First-principles data

r2SCAN+rVV10 run on rhombohedral InSbTe3 [#160] finished: CB to CB+1 separation ΔE at the CBM k-point = 1.93 eV, minimum splitting between the top two valence bands near the VBM = 0.62 eV, minimum eigenvalue of the hole effective-mass tensor = 0.37 m₀, hole effective mass in the heaviest direction = 0.43 m₀, energy separation between the VBM and the opposite-spin valence band edge = 0.00 eV, energy separation between the highest and second-highest valence bands at the VBM k-point = 0.75 eV